[r²SCAN] TiTc [Pm-3m, cubic]: imaginary dielectric function ε2 (interband only) at 0.5 eV = 28, imaginary dielectric function ε2 (interband only) at 0.75 eV = 35, imaginary dielectric function ε2 (interband only) at 1 eV = 42, imaginary dielectric function ε2 (interband only) at 1.25 eV = 14, imaginary dielectric function ε2 (interband only) at 1.5 eV = 8.0, imaginary dielectric function ε2 (interband only) at 2 eV = 17
[r²SCAN] Hf₅NiSb₃ [P6₃/mcm, hexagonal]: formation enthalpy = -0.58 eV atom⁻¹
[GGA-PBEsol] RhCoZnSn(110) surface [F-43m, cubic], 8.6 Å film: surface energy per unit area = 1.43 J m⁻²
[HSE] lanthanum antimonide (LaSb) [P4/mmm, tetragonal] (remark: doubtful): density of states N(E) averaged over approximately EF ± 0.2 eV = 0.447 states/eV per atom, average band velocity magnitude at EF = 2.760 10⁵ m/s
[r²SCAN] Sc₃Zr₅N₈ [R-3m, rhombohedral]: rigidity modulus = 173 GPa, tensile modulus = 420 GPa, lateral contraction ratio ν = 0.21, density ρ = 6.19 g/cm³, bulk modulus −V(∂P/∂V) = 244 GPa, AU = 0.04
[r²SCAN] K3LuBr6 [C2/m]: electron effective mass m* = 0.40 m_e
[r²SCAN+rVV10] Fd-3m Mg2GeO4(110) on Fm-3m Rb2Te(110), fit 2: work of interfacial separation = 1.29 J m⁻², shortest nearest-neighbor distance across the interface = 2.64 angstrom, interface dipole Δ = 0.958 eV
[r²SCAN+U] CuCr₃(PO₄)₄ [Pm, monoclinic]: Weiss temperature θW = 24 K
[r²SCAN] Ta₂Pd₉Ga [P4/mmm, tetragonal]: imaginary dielectric function ε2 (interband only) at 0.5 eV = 22, imaginary dielectric function ε2 (interband only) at 0.75 eV = 19, imaginary dielectric function ε2 (interband only) at 1 eV = 29, imaginary dielectric function ε2 (interband only) at 1.25 eV = 30, imaginary dielectric function ε2 (interband only) at 1.5 eV = 35, imaginary dielectric function ε2 (interband only) at 2 eV = 39
[GGA-PBEsol] La₂Cu₂Au₃ [C2/m, monoclinic]: reflectivity at 589 nm = 55.62 %, 589 nm refractive index = 2.490, k at 589 nm = 3.204, 193 nm refractive index = 1.375, k at 193 nm = 1.986
[r²SCAN+rVV10] Bi₂In₄S₉ [P2₁/m, monoclinic]: bulk modulus B = 38 GPa
[r²SCAN+rVV10 with HSE06 band edges] KTaO₃(110)/SiB₃(110): Ev(KTaO₃) - Ev(SiB₃) = -3.08 eV, Ec(KTaO₃) - Ec(SiB₃) = -1.84 eV
[r²SCAN+U+rVV10] saltonseaite (K₃NaMnCl₆): Na NQCC (absolute value) = 1.33 MHz, highest pure quadrupole resonance frequency of sodium = 0.666 MHz, Vzz at the Mn nucleus = -0.47 ×10²¹ V/m², electric field gradient asymmetry η at the manganese nucleus = 0.00, Mn NQCC (absolute value) = 3.72 MHz, highest pure quadrupole resonance frequency of manganese = 1.12 MHz
[r²SCAN] Ca₂TiSe₄ [Pnma, orthorhombic]: calculated bandgap energy = 2.25 eV
[r²SCAN+rVV10] LaSc₄S₆ [C2, monoclinic]: average volume per atom = 20.7 Å³/atom
[HSE] SrSi₇N₁₀ [Pc, monoclinic], terbium atom occupying a strontium lattice site (Tb_Sr) (remark: further charges may be stable; 4f levels left out): (+1/0) thermodynamic transition level above the valence band edge = 3.99 eV, (+1/0) thermodynamic transition level below the conduction band edge = 1.33 eV, (0/-1) thermodynamic transition level above the valence band edge = 4.38 eV, (0/-1) thermodynamic transition level below the conduction band edge = 0.94 eV, (-1/-3) thermodynamic transition level above the valence band edge = 4.53 eV, (-1/-3) thermodynamic transition level below the conduction band edge = 0.80 eV